Computed values

Q: What does BSE on r²SCAN give for K2LiAlH6 (Fm-3m, cubic)?
A: The linear dichroism in Li K-edge XAS is 0.000 Mb and the BSE core-exciton binding energy of the first Li K-edge peak is 0.7 eV.